interface of Zn₀.₀₆₂₅Cd₀.₉₃₇₅Se with Zn₀.₄₃₇₅Cd₀.₅₆₂₅S₀.₅Te₀.₅, pseudomorphic on ZnS₀.₃₁₂₅Te₀.₆₈₇₅(001) by HSE06 with spin–orbit coupling => electron barrier from the first layer into the second 0.586 eV, hole barrier from the first layer into the second -0.419 eV, computed first layer's gap 1.347 eV, computed second layer's gap 1.514 eV